According to r²SCAN, MoPd12Al3 (P4/mmm) has a Fermi-level density of states of 0.55 per eV per atom.
At the r²SCAN level, Sr2RhSi (Amm2) shows a Fermi-level density of states of 0.46 per eV per atom.
At the r²SCAN level, Rh2Ir3S8 (C2/m) shows a Fermi-level density of states of 0.47 per eV per atom.
According to r²SCAN, IrCuZn2 (Pmmn) has a Fermi-level density of states of 0.26 per eV per atom.